DFT results

Calculations on AuGe3La2Pt4 (P-4m2) with DFT (r2SCAN) yield a V_zz at the La nucleus of 2.75 ×10²¹ V/m², an EFG asymmetry parameter η at the La site of 0.98, an absolute value of eQV_zz/h at the lanthanum nucleus of 13.7 MHz and a highest ν_NQR(La) of 2.63 MHz.
With DFT (r2SCAN), we obtain for BiIn2Pt8 (P4/mmm) a V_zz at the In nucleus of -0.79 ×10²¹ V/m², an EFG asymmetry parameter η at the In site of 0.00, an absolute value of eQV_zz/h at the indium nucleus of 14.7 MHz, a highest ν_NQR(In) of 2.45 MHz, a V_zz at the Bi nucleus of -11.3 ×10²¹ V/m² and an EFG asymmetry parameter η at the Bi site of 0.00.
Calculations on FeK3O8P2 (P-3m1) with r2SCAN+U yield a V_zz at the Fe nucleus of 1.91 ×10²¹ V/m², an EFG asymmetry parameter η at the Fe site of 0.01, a V_zz at the P nucleus of -3.13 ×10²¹ V/m² and an EFG asymmetry parameter η at the P site of 0.01.
With DFT (r2SCAN), we obtain for B6TaV2 (P6/mmm) a V_zz at the Ta nucleus of 6.87 ×10²¹ V/m², an EFG asymmetry parameter η at the Ta site of 0.00, an absolute value of eQV_zz/h at the tantalum nucleus of 527 MHz, a highest ν_NQR(Ta) of 113 MHz, a V_zz at the V nucleus of 2.16 ×10²¹ V/m² and an EFG asymmetry parameter η at the V site of 0.00.
With r2SCAN+U, we obtain for CoMg30O32V (P4/mmm) a V_zz at the Co nucleus of 9.69 ×10²¹ V/m², an EFG asymmetry parameter η at the Co site of 0.75, an absolute value of eQV_zz/h at the cobalt nucleus of 98.4 MHz, a highest ν_NQR(Co) of 19.8 MHz, a V_zz at the V nucleus of -0.21 ×10²¹ V/m² and an EFG asymmetry parameter η at the V site of 0.98.
Calculations on MoO(P2O7) (P21/c) with DFT (r2SCAN) yield a V_zz at the Mo nucleus of -6.72 ×10²¹ V/m², an EFG asymmetry parameter η at the Mo site of 0.35, an absolute value of eQV_zz/h at the molybdenum nucleus of 3.57 MHz and a highest ν_NQR(Mo) of 1.05 MHz.
With r2SCAN+rVV10, we obtain for Br3LaNSm (C2/m) a V_zz at the La nucleus of -10.3 ×10²¹ V/m², an EFG asymmetry parameter η at the La site of 0.91, an absolute value of eQV_zz/h at the lanthanum nucleus of 51.4 MHz, a highest ν_NQR(La) of 10.0 MHz, a V_zz at the N nucleus of 1.50 ×10²¹ V/m² and an EFG asymmetry parameter η at the N site of 0.08.
Calculations on ZrRh2Zn (P4/mmm) with DFT (r2SCAN) yield a V_zz at the Zn nucleus of 0.02 ×10²¹ V/m².
With DFT (r2SCAN), we obtain for Mo2V (C2/m) a V_zz at the V nucleus of 0.28 ×10²¹ V/m², an EFG asymmetry parameter η at the V site of 0.62, an absolute value of eQV_zz/h at the vanadium nucleus of 0.351 MHz and a highest ν_NQR(V) of 0.072 MHz.
Calculations on MgAlCrS4 (Imma) with DFT (r2SCAN) yield a V_zz at the Mg nucleus of 0.57 ×10²¹ V/m², an EFG asymmetry parameter η at the Mg site of 0.69, an absolute value of eQV_zz/h at the magnesium nucleus of 2.73 MHz, a highest ν_NQR(Mg) of 0.761 MHz, a V_zz at the Al nucleus of -0.77 ×10²¹ V/m² and an EFG asymmetry parameter η at the Al site of 0.96.
With r2SCAN+rVV10, we obtain for CsGe2I7Rb2 (C2/m) a V_zz at the Cs nucleus of 1.54 ×10²¹ V/m², an EFG asymmetry parameter η at the Cs site of 0.24, an absolute value of eQV_zz/h at the cesium nucleus of 0.128 MHz, a highest ν_NQR(Cs) of 0.027 MHz, a V_zz at the Rb nucleus of -1.14 ×10²¹ V/m² and an EFG asymmetry parameter η at the Rb site of 0.10.
Calculations on CsZnF3 (P63/mmc) with DFT (r2SCAN) yield a V_zz at the Cs nucleus of 4.33 ×10²¹ V/m², an EFG asymmetry parameter η at the Cs site of 0.00, an absolute value of eQV_zz/h at the cesium nucleus of 0.359 MHz, a highest ν_NQR(Cs) of 0.077 MHz, a V_zz at the Zn nucleus of -2.06 ×10²¹ V/m² and an EFG asymmetry parameter η at the Zn site of 0.00.
Calculations on Ag2Ir2Y5 (Cmce) with DFT (r2SCAN) yield a V_zz at the Ag nucleus of -4.54 ×10²¹ V/m² and an EFG asymmetry parameter η at the Ag site of 0.58.
With DFT (r2SCAN), we obtain for Au4In2Y3 (Amm2) a V_zz at the In nucleus of -7.72 ×10²¹ V/m², an EFG asymmetry parameter η at the In site of 0.30, an absolute value of eQV_zz/h at the indium nucleus of 144 MHz and a highest ν_NQR(In) of 23.9 MHz.
With r2SCAN+rVV10, we obtain for Cs3SnPS7 (P-1) a V_zz at the Sn nucleus of 14.9 ×10²¹ V/m², an EFG asymmetry parameter η at the Sn site of 0.88, a V_zz at the P nucleus of 3.84 ×10²¹ V/m² and an EFG asymmetry parameter η at the P site of 0.42.
With DFT (r2SCAN), we obtain for IrNi6V (Amm2) a V_zz at the V nucleus of 2.49 ×10²¹ V/m², an EFG asymmetry parameter η at the V site of 0.31, an absolute value of eQV_zz/h at the vanadium nucleus of 3.13 MHz and a highest ν_NQR(V) of 0.664 MHz.